First-principles data

compound; case; theory; thermopower at room temperature for a doping level of 1e+18 cm⁻³ [μV K⁻¹]; thermopower at room temperature for a doping level of 1e+19 cm⁻³ [μV K⁻¹]
chalcopyrite cadmium germanium arsenide; conduction electrons; HSE06+SOC; -120; -37